First-principles data

| Compound | Symmetry | Theory | Remark | Incompressibility [GPa] |
|---|---|---|---|---|
| Zn2AgZr2 | P4/mbm | DFT-r2SCAN | - | 116 |
| TaCsI6 | C2/c | r²SCAN+rVV10 | - | 14 |
| PtBaGe | P213 | DFT-r2SCAN | - | 73 |
| LaPd2Al10 | Fmmm | DFT-r2SCAN | - | 100 |
| TiSc5P6 | C2/m | DFT-r2SCAN | - | 109 |
| PdS2 | C2/c | DFT-r2SCAN | - | 61 |
| Pd7CaGe2 | I4/mmm | DFT-r2SCAN | - | 133 |
| Ni3B | I-4 | DFT-r2SCAN | - | 262 |
| Ag2Cu7 | I4/mmm | MEAM (force field) | doubtful: it relaxed to a cell whose proportions differ from the given one's by over 8% | 135 |
| Ti3RhPdIn3 | P-6 | DFT-r2SCAN | - | 124 |
| TaLaO4 | P21/c | DFT-r2SCAN | - | 136 |
| SnRh2Ti | Immm | PET-OMAD-S (machine-learned potential) | - | 191 |
| Pt3Ag2La | Cmmm | DFT-PBEsol | - | 145 |
| Ga2Mn3O8 | C2/m | r²SCAN+U+rVV10 | - | 129 |
| Ga4InAlPd2La2 | Pmm2 | DFT-HSE06 | - | 85 |
| GaMn3N | Pm-3m | DFT-r2SCAN | - | 106 |